DFT results

SrRuSi3 (I4mm) | GGA-PBEsol | cell volume 177.9 Å³ | number of atoms in the cell 10
Rb4Ce3NpTe8 (R-3m) | r2SCAN+rVV10 | cell volume (hexagonal axes, 48 atoms) 1896 Å³
VW (Pm-3m) | GGA-PBEsol | cell volume (Z = 1) 28.46 Å³
PbSnBr2 (R-3m) | r2SCAN+rVV10 | cell volume (hexagonal axes) 1068 Å³ | number of formula units Z 6 | volume per atom 44.50 Å³
PtPdSi2 (Pmn21) | SevenNet-0 (machine-learned potential) | cell volume (8 atoms) 121.9 Å³
GaSn3I5Cl4 (P-3) | HSE06+D3 | cell volume (Z = 2) 925.9 Å³
Ruddlesden-Popper Ba2PbO4 (I4/mmm) | HSE | cell volume (Z = 2) 246.0 Å³
LiCoN (Pnma) | r²SCAN | cell volume 110.0 Å³ | number of atoms in the cell 12
NbIr (Pmma) | PET-OMAD-S (machine-learned potential) | cell volume 187.0 Å³ | number of formula units Z 6
Mg3PtCu2 (P4/mmm) | r²SCAN | cell volume 91.75 Å³ | number of atoms in the cell 6 | volume per atom 15.29 Å³
tetragonal CsPb2Cl5 (I4/mcm) | r2SCAN+rVV10 | cell volume (32 atoms) 947.5 Å³ | volume per atom 29.61 Å³
CdGeNSb (P3m1) | GGA-PBE | cell volume 91.66 Å³ | number of atoms in the cell 4
In2PAs (Pmn21) | SCAN | cell volume 214.4 Å³ | number of atoms in the cell 8
CuBiO3 (P21/c) | HSE | cell volume (20 atoms) 279.8 Å³
TaAlN2 (P-6) | GGA-PBE | cell volume 128.3 Å³ | number of atoms in the cell 12
Lu2ZnIn (P4/mmm) | r2SCAN+D3(BJ)-ATM | cell volume 89.16 Å³ | number of formula units Z 1 | volume per atom 22.29 Å³
PtAg (Fd-3m) | r²SCAN | cell volume (32 atoms) 511.7 Å³ | volume per atom 15.99 Å³
VNi (Pmma) | r²SCAN | cell volume (Z = 6) 139.0 Å³ | volume per atom 11.59 Å³
Mn4Co5 (I4/mmm) | r²SCAN | cell volume (18 atoms) 218.8 Å³
C5H12ClGaO (P21/c) | r2SCAN+rVV10 | cell volume (Z = 4) 818.4 Å³
Co2PtCu8 (C2/m) | GGA-PBEsol | cell volume (22 atoms) 255.2 Å³ | volume per atom 11.60 Å³
cervantite (SbO2) | HSEsol | cell volume 303.6 Å³ | number of atoms in the cell 24 | volume per atom 12.65 Å³
L12 TaRh3 | r²SCAN | cell volume (4 atoms) 57.68 Å³
MgTa2N4 (P2/c) | r²SCAN | cell volume 162.7 Å³ | number of formula units Z 2